Simulation summary

According to DFT (r2SCAN), HO$_6$P$_2$Rb (C2/c, No. 15) has an energy above hull (E$_{hull}$) of 0.0 meV/atom, a cohesion energy of 4.86 eV atom⁻¹ and a calculated density of 2.77 g/cm3.
At the r2SCAN+rVV10 level, BaAgAs (I41md) shows an energy above hull (E$_{hull}$) of 42 meV/atom, a cohesion energy of 3.72 eV atom⁻¹ and a calculated density of 6.47 g/cm3.
According to r2SCAN+rVV10, C12H15ClN2O5 (P-1) has an energy above hull (E$_{hull}$) of 182 meV/atom, a cohesion energy of 4.78 eV atom⁻¹ and a calculated density of 1.55 g/cm3.
According to DFT (r2SCAN), CdHf$_2$O$_8$Te (Cmmm, No. 65) has an energy above hull (E$_{hull}$) of 34 meV/atom, a cohesion energy of 5.70 eV atom⁻¹, a calculated density of 8.02 g/cm3 and an energy of formation including the spin-orbit interaction of -2.456 eV atom⁻¹.